Simulation summary

| crystal | space group | functional | result |
|---|---|---|---|
| HgMgO2 | R-3m | r²SCAN, harmonic | lowest optical phonon frequency ω_opt(Γ) in r2SCAN (< 0 if imaginary) 135 cm^-1; largest vibrational wavenumber at the Brillouin-zone centre (r2SCAN, LO shift omitted) 682 cm^-1; r2SCAN minimum phonon frequency ω_min over cell-doubling modes (< 0 if imaginary) 22 cm^-1; most negative vibrational frequency with the r2SCAN meta-GGA (0 if all frequencies are real) 0 cm^-1; r²SCAN maximum phonon frequency ω_max 754 cm^-1; centre of gravity of the r²SCAN vibrational density of states 320 cm^-1 |
| Zr6Os7Ga16 | Fm-3m | r²SCAN, harmonic | lowest optical phonon frequency ω_opt(Γ) in r2SCAN (< 0 if imaginary) -40 cm^-1; largest vibrational wavenumber at the Brillouin-zone centre (r2SCAN, LO shift omitted) 263 cm^-1; r2SCAN minimum phonon frequency ω_min over cell-doubling modes (< 0 if imaginary) -40 cm^-1; most negative vibrational frequency with the r2SCAN meta-GGA (0 if all frequencies are real) -40 cm^-1; r²SCAN maximum phonon frequency ω_max 268 cm^-1 |
| calcite-type InBO3 | - | r²SCAN, harmonic | lowest optical phonon frequency ω_opt(Γ) in r2SCAN (< 0 if imaginary) 155 cm^-1; largest vibrational wavenumber at the Brillouin-zone centre (r2SCAN, LO shift omitted) 1239 cm^-1; r2SCAN minimum phonon frequency ω_min over cell-doubling modes (< 0 if imaginary) 91 cm^-1; most negative vibrational frequency with the r2SCAN meta-GGA (0 if all frequencies are real) 0 cm^-1; r²SCAN maximum phonon frequency ω_max 1389 cm^-1; centre of gravity of the r²SCAN vibrational density of states 524 cm^-1 |